Simulation summary

crystal & space group & theory & result \\
\hline
barium zinc arsenide Ba$_{3}$Zn$_{2}$As$_{4}$ & C2/m & r2SCAN meta-GGA & cell volume (18 atoms) 506.7 Å³ \\
niobium tungsten selenide Nb$_{3}$WSe$_{8}$ & Cm & r2SCAN+rVV10 & cell volume 524.4 Å³; number of atoms in the cell 24 \\
HKO$_{3}$Se & P$\bar{1}$ & r2SCAN+rVV10 & cell volume (12 atoms) 164.2 Å³ \\
AlNaO$_{8}$Si$_{3}$ & P$\bar{4}$ & r2SCAN meta-GGA & cell volume (13 atoms) 180.7 Å³ \\